Computed values

r2SCAN predicts that RhPSe [P213] has a maximum longitudinal piezoelectric modulus e of 0.18 C m⁻², a maximum longitudinal piezoelectric strain coefficient of 1.1 pC/N, a maximum shear piezoelectric coefficient d of 1.8 pC/N, an absolute value of the hydrostatic piezoelectric charge coefficient of 0.0 pC/N, an effective g_33 along the optimum direction of 5.9 mV m/N and a max. thickness-mode k² of 0.1 %.